DFT results

Task: estimate the DFT-r2SCAN result for an O_i center in L21 Co2MnSn (remark: with a doubt in its output).
Answer: binding energy of a single interstitial O atom 0.02 eV

Task: estimate the DFT (LDA) result for an O_i center in tantalum molybdenum carbide (TaMoC) in C2/m, #12.
Answer: binding energy of a single interstitial O atom 2.39 eV, volume occupied by a single inserted O atom 8.4 Å^3 and net cell magnetic moment change ΔM for one added O atom 0.00 Bohr magnetons